{"formula": "BaIn2Se4", "sg": "Fddd", "case": "(011) surface, ending in 4 Se over In, from the bulk band edges", "xc": "HSE06", "surface electron affinity [eV]": 3.75}
{"formula": "monoclinic Cu2S5Sr2Zr", "sg": "C2/m, No. 12", "case": "(10-1) surface plane, terminated by Cu over S, from the bulk band edges", "xc": "r2SCAN", "surface electron affinity [eV]": 4.43}